Simulation summary

With SevenNet-l3i5 (machine-learned potential), we obtain for rhombohedral cesium scandium selenide CsScSe$_{2}$ (R$\bar{3}$m) a G$_{H}$ of 19.44 GPa, an aggregate Young's modulus Y (VRH) of 49.61 GPa, an elastic modulus C$_{11}$ of 63.39 GPa, an elastic modulus C$_{12}$ of 22.33 GPa, an elastic modulus C$_{13}$ of 22.66 GPa and an elastic modulus C$_{33}$ of 70.33 GPa.

With r²SCAN, we obtain for hexagonal mercury zinc telluride HgZnTe$_{2}$ (P6$_{3}$mc) a G$_{H}$ of 18.22 GPa, an aggregate Young's modulus Y (VRH) of 48.00 GPa, an elastic modulus C$_{11}$ of 67.34 GPa, an elastic modulus C$_{12}$ of 32.85 GPa and an elastic modulus C$_{13}$ of 27.62 GPa.